{"formula": "SrMg5Sn3 intermetallic", "sg": "Cmcm, no. 63", "xc": "r2SCAN meta-GGA", "colour CIELAB (L*)": 81, "colour CIELAB (a*)": 1, "colour CIELAB (b*)": -3, "colour CIELAB (C*)": 3}
{"formula": "Fm-3m TiN(100) on Fm-3m PbS(100)", "xc": "r2SCAN+rVV10 with HSE06 band edges", "remark": "this method failed a lab check: a barrier's change between two metals on one substrate", "hole barrier [eV]": 1.16}
{"formula": "Hg4SeTe3", "sg": "P-4m2, no. 115", "xc": "r2SCAN meta-GGA", "lowest optical phonon at the zone centre (negative if imaginary) [cm⁻¹]": 12.37}
{"formula": "NiIr3 intermetallic", "sg": "Cmmm, no. 65", "xc": "r2SCAN meta-GGA", "states at the Fermi level per eV per atom of its element (Ni 3d)": 0.95, "states at the Fermi level per eV per atom of its element (Ir 5d)": 0.84}
{"formula": "Cs3Bi2ScS6", "sg": "C2/m", "xc": "r2SCAN shifted to the HSE06 gap+SOC", "calculated onset above band gap [eV]": 0.31, "onset of direct absorption at 10 per μm [eV]": 2.42, "direct absorption at 589 nm [per μm]": 0.21, "efficiency of an ideal solar cell 0.5 μm thick by direct absorption [%]": 15.9}
{"formula": "AgCuZnSiTe4", "sg": "I-4, no. 82", "case": "Zn_Cu, in the growth that favours it most", "xc": "r2SCAN+rVV10 with HSE06 band edges", "remark": "further charges may be stable", "formation energy with Fermi level at valence band top (charge +1) [eV]": 0.12, "formation energy with Fermi level at valence band top (charge 0) [eV]": 1.09}
{"formula": "CrIr", "sg": "P4/mmm", "case": "(110) surface, 5.6 Å film", "xc": "r2SCAN meta-GGA", "calculated band gap [eV]": 0.00}
{"formula": "vanadium trifluoride", "sg": "I4_1/a, no. 88", "xc": "r2SCAN+U", "field gradient Vzz (V) [×10²¹ V/m²]": -8.19, "field gradient's asymmetry (V)": 0.34, "quadrupole coupling size (V) [MHz]": 10.3, "highest NQR line (V) [MHz]": 2.18}